Co4PtNi3 in C2/m, (100) biaxial strain, ε = -1.5%
functional: EAM (force field)
volume: 11 Å³/atom

CaCu2F6 in I4/mmm
functional: r2SCAN+U
average atomic basin volume of calcium from Bader analysis: 12.2 Å³
average atomic basin volume of copper from Bader analysis: 8.4 Å³
average atomic basin volume of fluorine from Bader analysis: 13.3 Å³